Simulation summary

Formula, Symmetry, Case, Functional, Remark, Result
TiO2(112) [I4_1/amd]/cubic CaO(100) interface, -, -, r2SCAN+rVV10, -, work of separation 0.39 J m-2; shortest nearest-neighbor distance across the interface 2.53 angstrom; interface dipole Δ 0.93 eV
C12H16Cl2N2Si, P-1, -, r2SCAN+rVV10, -, stiffness coefficient c44 9.0 GPa; stiffness coefficient c55 9.5 GPa; stiffness coefficient c66 8.4 GPa; stiffness coefficient c14 1.3 GPa; stiffness coefficient c15 2.0 GPa; stiffness coefficient c16 -2.1 GPa
In3SeF7, "P3m1, trigonal", -, r2SCAN+rVV10 and r2SCAN, -, Frohlich constant for electrons 3.14; stabilisation energy of the electron polaron 119 meV; electron polaron mass 1.1 m₀; mean LO phonon frequency ω_LO 36 meV
Ca3SnHf2O9, "P4/mmm, tetragonal", at 1.5 GPa, DFT-r2SCAN, -, electron effective mass 0.42 m₀
Zr6NbAu, I4/mmm, -, DFT-r2SCAN, -, reflectance at a wavelength of 450 nm 56 %; reflectance at a wavelength of 550 nm 63 %; reflectance at a wavelength of 633 nm 64 %; reflectance at a wavelength of 650 nm 64 %
NiPt5, P4/mmm, -, EAM (force field), -, atomic volume 14.3 Å^3/atom
SmAgPb, "P6_3mc, hexagonal", -, DFT-r2SCAN, -, G 38.7 GPa; Young's modulus of elasticity 98.0 GPa; Poisson ratio 0.26; mass density 10.1 g/cm3; bulk modulus under hydrostatic loading 68.3 GPa; universal anisotropy index A^U 0.20
CaMnCoSi2, I-4m2, -, r2SCAN + spin-orbit coupling, -, spin part of the magnetisation 0.36 T
VCo3Al2, "P4/mmm, tetragonal", +1.2% uniaxial strain along [001], DFT-HSE06, -, net spin moment 0.48 Bohr magnetons per atom
Ag3TeS4, "I-42m, tetragonal", -, r2SCAN+rVV10, -, 4d-projected electron count per Ag site in the occupied bands 9.8; normalized first moment of the occupied Ag 4d projected density of states about E_F -3.73 eV; 5s-projected electron count per Te site in the occupied bands 1.8; normalized first moment of the occupied Te 5s projected density of states about E_F -12.61 eV; 5p-projected electron count per Te site in the occupied bands 3.1; 3p-projected electron count per S site in the occupied bands 4.7
Ir2CoPtGe4Si4, "P2/m, monoclinic", -, DFT-PBEsol, -, mass density 9.164 g/cm3; average nearest-neighbor distance ⟨d_NN⟩ 2.417 angstrom; cell length a 7.059 angstrom; lattice constant b 4.019 angstrom; cell parameter along the c axis 7.089 angstrom; lattice angle β of the conventional cell 110.3 degrees
K2PbCoO4, "I-4, tetragonal", -, r2SCAN+U shifted to the HSE06 gap, -, "refractive index perpendicular to the c axis at 589 nm 2.51; n (E ∥ c, λ = 589 nm) 2.09"
strontium zincate, "R-3m, rhombohedral", -2% biaxial strain in the (10-10) plane, DFT-r2SCAN, -, strain component in the direction normal to (10-10) 2.103 %
LiCu3, "Pm-3m, cubic", -, RPA@r2SCAN, doubtful: it includes the strain energy of another functional's geometry, formation energy per atom -0.02 eV per atom
Sr2FeSbO6, "P-1, triclinic", -, r2SCAN+U, -, effective hole mass 5° away from the [01−1] direction 0.63 m₀; effective hole mass 5° away from the [011] direction 0.66 m₀
PdAgZnIn, F-43m, "(110) surface, 4.5 Å film", DFT-r2SCAN, -, calculated energy band gap 0.00 eV
Ba2MgAl, "Cmcm, orthorhombic", -, DFT-r2SCAN, -, atomic volume 36.9 Å^3/atom
Ga6PAs5, "P3m1, trigonal", -, DFT-PBEsol, -, minimum optical phonon frequency ω_min at the Γ point (imaginary modes negative) 38.45 cm-1
Y8P3NS4, "R-3m, rhombohedral", -, DFT-r2SCAN, -, ρ × λ (worst axis) 27.9 ×10⁻¹⁶ Ω m²
InAl4AsSb4, R3m, "+1.5% uniaxial strain along [11-20], other dimensions held", DFT-r2SCAN, -, calculated minimum direct band gap 0.232 eV
Sr4GaSi3, "Pmm2, orthorhombic", -, DFT-r2SCAN, -, ω_p 2.2 eV; Fermi velocity v_F (rms) 0.47 ×10⁶ m/s; total density of states at E_F (spin up + spin down) 0.24 per eV per atom; λ 0.19; electron-phonon coupling parameter for transport 0.19; median phonon energy weighted by α_tr²F(ω)/ω 15 meV
YHfP2 (11-20) surface, "R-3m, rhombohedral", 3.8 Å film, DFT (LDA), doubtful, mean density of states in a window of roughly ±0.2 eV centred on E_F 0.520 states/eV per atom
LiPrO2, P21/c, -, DFT-r2SCAN, -, dimensionless Fröhlich parameter α (electrons) 3.38; large-polaron binding energy E_p (electrons) 241.8 meV; hole Fröhlich coupling constant α 3.73; E_b of the large hole polaron 268.4 meV; average LO phonon energy 68 meV; high-frequency dielectric constant ε_∞ used in the polaron model 4.13
Ga2AlP2N, "Cm, monoclinic", -, HSEsol, -, calculated minimum direct band gap 1.290 eV
C11H9ClN4O4, "P-1, triclinic", -, r2SCAN+rVV10 shifted to the HSE06 gap, -, "refractive index at 589 nm for light polarized at 23° to b 1.64; principal refractive index at 589 nm (41° from a) 1.89; refractive index (589 nm, nearly ⊥ ab plane) 2.08"
Na2Cr2HfS6, "C2/m, monoclinic", -, DFT-r2SCAN, -, "m*_h,a 0.58 m₀; b-axis hole effective mass 2.5 m₀; out-of-plane hole effective mass (⊥ ab) 44 m₀"
HfNbSnC, "P6_3mc, hexagonal", -, DFT-r2SCAN, -, calculated band gap including spin-orbit coupling 0.00 eV
TiCoGe, "P-62m, hexagonal", "+3.6% biaxial strain in the (0001) plane, other dimensions held", WC, -, net spin moment 0.15 Bohr magnetons per atom
LaGaAl3, "I4mm, tetragonal", -, DFT-r2SCAN, -, avg. Bader charge (La) 1.34 e; avg. Bader charge (Ga) -1.99 e; avg. Bader charge (Al) 0.21 e
BaPt4In6, P-6m2, "neutral In-on-Pt antisite (8-fold site), 33-atom cell", optB88-vdW, -, mean density of states in a window of roughly ±0.4 eV centred on E_F 0.357 states/eV per atom
YNbN2, Pnma, -, DFT-r2SCAN, -, atomic volume 12.6 Å^3/atom
AuAlS2, "R-3m, rhombohedral", at 300 K, DFT-r2SCAN, -, phonon thermal conductivity (κ_ph) 17 W m⁻¹ K⁻¹; lattice thermal conductivity κ_l in the absence of isotopic disorder 17 W m⁻¹ K⁻¹; phonon thermal conductivity κ_ph in grains of size 100 nm 9.3 W m⁻¹ K⁻¹; thermal diffusivity of the lattice 9.1 mm²/s; ρc_v 1.86 MJ/(m³ K); specific-heat-weighted anharmonic phonon linewidth in percent of frequency 1.6